DFT results

r²SCAN + spin-orbit coupling run on tetragonal Ag₂ZnSiTe₄ [I4̄] (remark: The undoped crystal's own electrons and holes change the coefficient by 10 μV/K or more up to 10¹⁸ per cm³ at 900 K, and the second set's often at heavier doping and lower temperature too. Those values hang on the gap, and on giving electrons and holes the same relaxation time. r2SCAN usually makes a gap too narrow. HSE06 gives these bands a gap of 1.38 eV) finished: undoped a-axis Seebeck coefficient at 600 K = -357 uV/K, undoped a-axis Seebeck coefficient at 900 K = -184 uV/K, intrinsic Seebeck coefficient along the c axis at 600 K = -208 uV/K, intrinsic Seebeck coefficient along the c axis at 900 K = -17 uV/K
r²SCAN + spin-orbit coupling run on trigonal Ag₂Sc₂TiS₆ [P3̄1m] (remark: The undoped crystal's own electrons and holes change the coefficient by 10 μV/K or more up to 10¹⁸ per cm³ at 600 K and up to 10¹⁹ at 900 K, and the second set's often at heavier doping and lower temperature too. Those values hang on the gap, and on giving electrons and holes the same relaxation time. r2SCAN usually makes a gap too narrow. HSE06 gives these bands a gap of 1.23 eV) finished: undoped a-axis Seebeck coefficient at 600 K = 158 uV/K, undoped a-axis Seebeck coefficient at 900 K = 141 uV/K, intrinsic Seebeck coefficient along the c axis at 600 K = 462 uV/K, intrinsic Seebeck coefficient along the c axis at 900 K = 415 uV/K
r²SCAN + spin-orbit coupling run on Ag2Sc2HfS6 [P-31m] (remark: The undoped crystal's own electrons and holes change the coefficient by 10 μV/K or more up to 10¹⁸ per cm³ at 900 K, and the second set's often at heavier doping and lower temperature too. Those values hang on the gap, and on giving electrons and holes the same relaxation time. r2SCAN usually makes a gap too narrow. HSE06 gives these bands a gap of 1.82 eV) finished: undoped a-axis Seebeck coefficient at 600 K = -163 uV/K, undoped a-axis Seebeck coefficient at 900 K = -100 uV/K, intrinsic Seebeck coefficient along the c axis at 600 K = 579 uV/K, intrinsic Seebeck coefficient along the c axis at 900 K = 463 uV/K
HSE06 + spin-orbit coupling run on tetragonal Sr₃SnTe₄ [P4/mmm] finished: undoped a-axis Seebeck coefficient at 600 K = 18 uV/K, undoped a-axis Seebeck coefficient at 900 K = -17 uV/K
r²SCAN + spin-orbit coupling run on cubic DyP [Fm3̄m] (remark: The undoped crystal's own electrons and holes change the coefficient by 10 μV/K or more up to 10²⁰ per cm³ at 300 K, up to 10²¹ at 600 K and up to 10²¹ at 900 K, and the second set's often at heavier doping and lower temperature too. Those values, of which some even have their sign reversed, hang on the overlap, and on giving electrons and holes the same relaxation time. r2SCAN can close a real gap. In the DFT code and without spin-orbit coupling, HSE06 gives these bands no gap) finished: 300 K thermoelectric power (TEP) without doping = -4 uV/K, 600 K thermoelectric power (TEP) without doping = -9 uV/K, 900 K thermoelectric power (TEP) without doping = -12 uV/K
r²SCAN + spin-orbit coupling run on tetragonal BiOS [I4/mmm] (remark: The undoped crystal's own electrons and holes change the coefficient by 10 μV/K or more up to 10¹⁹ per cm³ at 600 K and up to 10²⁰ at 900 K, and the second set's often at heavier doping and lower temperature too. Those values hang on the gap, and on giving electrons and holes the same relaxation time. r2SCAN usually makes a gap too narrow. HSE06 gives these bands a gap of 0.92 eV) finished: 300 K thermoelectric power (TEP) without doping = -40 uV/K, 600 K thermoelectric power (TEP) without doping = -26 uV/K, 900 K thermoelectric power (TEP) without doping = -21 uV/K
r²SCAN + spin-orbit coupling run on orthorhombic BiCuO₃ [Pnma] (remark: The undoped crystal's own electrons and holes change the coefficient by 10 μV/K or more up to 10¹⁸ per cm³ at 600 K and up to 10²⁰ at 900 K, and the second set's often at heavier doping and lower temperature too. Those values, of which some even have their sign reversed, hang on the gap, and on giving electrons and holes the same relaxation time. r2SCAN usually makes a gap too narrow) finished: undoped a-axis Seebeck coefficient at 600 K = -510 uV/K, undoped a-axis Seebeck coefficient at 900 K = -358 uV/K, intrinsic Seebeck coefficient along the b axis at 600 K = -47 uV/K, intrinsic Seebeck coefficient along the c axis at 600 K = 154 uV/K, intrinsic Seebeck coefficient along the c axis at 900 K = 125 uV/K
r²SCAN + spin-orbit coupling run on orthorhombic MgSiAsP [I2₁2₁2₁] finished: 900 K thermoelectric power (TEP) without doping = -409 uV/K